formula; symmetry; system; functional; remark; result; expt.
C4H12Cl4FeN; Pma2; -; r2SCAN+rVV10 shifted to the HSE06 gap; -; "index of refraction along a at a wavelength of 589 nm 1.69; RI at 589 nm (along b) 1.66; refractive index for 589 nm light polarised parallel to the c-axis 1.68"; -
PrHBrCl; R3m; -; r2SCAN+rVV10 shifted to the HSE06 gap; -; "no(589 nm) 2.11; refractive index for 589 nm light polarised parallel to the c-axis 1.97"; -
C2H3N5O2; P21/c; -; r2SCAN+rVV10 shifted to the HSE06 gap; -; "index of refraction along a at a wavelength of 589 nm 1.61; RI at 589 nm (along b) 1.79; n(589 nm, E ⊥ ab) 1.89"; -
C8H15NO6; P1; -; r2SCAN+rVV10 shifted to the HSE06 gap; -; "index of refraction at 39° to the a-axis for a wavelength of 589 nm 1.54; index of refraction at 589 nm for light polarized 44° from the c-axis 1.56; refractive index at 589 nm in a direction 29° from the b axis 1.64"; -
LaBiO3; P21/m; -; r2SCAN shifted to the HSE06 gap; -; "refractive index nearly perpendicular to (100) at a wavelength of 589 nm 2.19; RI at 589 nm (along b) 2.25; index of refraction at 589 nm for light polarized 8° from the c-axis 2.30"; -
C3H2K2O5; P21/c; -; r2SCAN+rVV10 shifted to the HSE06 gap; -; "index of refraction along a at a wavelength of 589 nm 1.53; RI at 589 nm (along b) 1.56; n(589 nm, E ⊥ ab) 1.59"; -
Hf2PtS6; R-3; at 2 GPa; HSE06+D3(BJ); doubtful; "589 nm refractive index 3.824; imaginary refractive index (589 nm) 0.013"; -
C15H21Br3; R3; -; r2SCAN+rVV10 shifted to the HSE06 gap; -; "no(589 nm) 1.85; refractive index for 589 nm light polarised parallel to the c-axis 1.73"; -
Rb3Pb2PaO6; P-3m1; -; r2SCAN shifted to the HSE06 gap; -; "no(589 nm) 2.10; refractive index for 589 nm light polarised parallel to the c-axis 2.05"; -
Cs2CoPd2S4; Fmmm; -; r2SCAN+rVV10 shifted to the HSE06 gap; -; "index of refraction along a at a wavelength of 589 nm 2.91; RI at 589 nm (along b) 2.83; refractive index for 589 nm light polarised parallel to the c-axis 2.62"; -
Na2SrEuF8; I-4m2; -; r2SCAN shifted to the HSE06 gap; -; "no(589 nm) 1.35; refractive index for 589 nm light polarised parallel to the c-axis 1.44"; -
magnesium chloride diammoniate; Imma; -; r2SCAN+rVV10 shifted to the HSE06 gap; -; "index of refraction along a at a wavelength of 589 nm 1.65; RI at 589 nm (along b) 1.61; refractive index for 589 nm light polarised parallel to the c-axis 1.65"; -
CuScSe2; P3m1; -; r2SCAN shifted to the HSE06 gap; -; "no(589 nm) 3.66; refractive index for 589 nm light polarised parallel to the c-axis 3.62"; -
C11H21AuCl4N2; Cmc21; -; r2SCAN+rVV10 shifted to the HSE06 gap; -; "index of refraction along a at a wavelength of 589 nm 1.92; RI at 589 nm (along b) 1.71; refractive index for 589 nm light polarised parallel to the c-axis 1.88"; -
ZrSnS3; P21/m; -; r2SCAN+rVV10 shifted to the HSE06 gap; -; "index of refraction at 589 nm for light polarized 4° from the c-axis 2.95; RI at 589 nm (along b) 3.70; refractive index nearly perpendicular to (100) at a wavelength of 589 nm 5.22"; -
Ca2LaMoO6; P21/c; -; r2SCAN+U shifted to the HSE06 gap; -; "index of refraction at 589 nm for light polarized 47° from the c-axis 1.89; RI at 589 nm (along b) 2.04; index of refraction at 13° to the a-axis for a wavelength of 589 nm 2.22"; -
RbCdB3O6; C2/c; -; r2SCAN shifted to the HSE06 gap; -; "index of refraction at 589 nm for light polarized 39° from the c-axis 1.55; RI at 589 nm (along b) 1.63; index of refraction at 23° to the a-axis for a wavelength of 589 nm 1.64"; -
Ag2B2Se3S; C2; -; r2SCAN shifted to the HSE06 gap; -; "index of refraction along a at a wavelength of 589 nm 2.82; RI at 589 nm (along b) 3.00; n(589 nm, E ⊥ ab) 3.03"; -
CoWTeO6; P21212; -; r2SCAN+U+rVV10 shifted to the HSE06 gap; -; "index of refraction along a at a wavelength of 589 nm 2.25; RI at 589 nm (along b) 2.30; refractive index for 589 nm light polarised parallel to the c-axis 2.11"; -
K5OIBr2; Immm; -; r2SCAN+rVV10 shifted to the HSE06 gap; -; "index of refraction along a at a wavelength of 589 nm 1.67; RI at 589 nm (along b) 1.68; refractive index for 589 nm light polarised parallel to the c-axis 1.67"; -
CuGeTeO6; C2/c; -; r2SCAN shifted to the HSE06 gap; -; "RI at 589 nm (along b) 1.99; n (λ = 589 nm, E nearly ⊥ ab) 1.99; index of refraction at 7° to the a-axis for a wavelength of 589 nm 2.01"; -
SrAl2Sb2O7; R32; -; r2SCAN shifted to the HSE06 gap; -; "no(589 nm) 1.91; refractive index for 589 nm light polarised parallel to the c-axis 1.79"; -
K2AuBi; Cmcm; -; r2SCAN+rVV10 shifted to the HSE06 gap; -; "index of refraction along a at a wavelength of 589 nm 3.12; RI at 589 nm (along b) 5.55; refractive index for 589 nm light polarised parallel to the c-axis 4.72"; -
ruthenium diselenide; C2/m; -; r2SCAN+rVV10 shifted to the HSE06 gap; -; "index of refraction at 5° to the a-axis for a wavelength of 589 nm 3.18; n (λ = 589 nm, E nearly ⊥ ab) 4.48; RI at 589 nm (along b) 4.45"; -
Cu2CdSnSe2S2; Fmm2; -; r2SCAN shifted to the HSE06 gap; -; "index of refraction along a at a wavelength of 589 nm 3.25; RI at 589 nm (along b) 3.17; refractive index for 589 nm light polarised parallel to the c-axis 3.49"; -
CuPCl; R-3m; -; r2SCAN+rVV10 shifted to the HSE06 gap; -; "no(589 nm) 2.63; refractive index for 589 nm light polarised parallel to the c-axis 3.17"; -
BaSr2CaSb2O; I4mm; -; r2SCAN+rVV10 shifted to the HSE06 gap; -; "no(589 nm) 3.20; refractive index for 589 nm light polarised parallel to the c-axis 3.19"; -
Cu2CoF6; Cc; -; r2SCAN+U shifted to the HSE06 gap; -; "index of refraction at 589 nm for light polarized 13° from the c-axis 1.55; index of refraction at 34° to the a-axis for a wavelength of 589 nm 1.71; RI at 589 nm (along b) 1.72"; -
titanium disulfide; I4/m; -; r2SCAN shifted to the HSE06 gap; -; "no(589 nm) 4.32; refractive index for 589 nm light polarised parallel to the c-axis 4.75"; TiS2 (P-3m1): refractive index 3.7, refractive index 3.79 (at 589 nm, only one index listed)
C18H24Br4I2S8; C2/m; -; r2SCAN+rVV10 shifted to the HSE06 gap; -; "index of refraction at 39° to the a-axis for a wavelength of 589 nm 1.73; RI at 589 nm (along b) 2.07; index of refraction at 589 nm for light polarized 47° from the c-axis 2.10"; -
C10H10N2O4; P21/c; -; r2SCAN+rVV10 shifted to the HSE06 gap; -; "n (λ = 589 nm, E nearly ⊥ ab) 1.59; RI at 589 nm (along b) 1.66; index of refraction at 7° to the a-axis for a wavelength of 589 nm 1.94"; -
Ge2IBr3; C2/m; -; r2SCAN+rVV10 shifted to the HSE06 gap; -; "index of refraction at 22° to the a-axis for a wavelength of 589 nm 2.53; index of refraction at 589 nm for light polarized 19° from the c-axis 2.68; RI at 589 nm (along b) 2.73"; -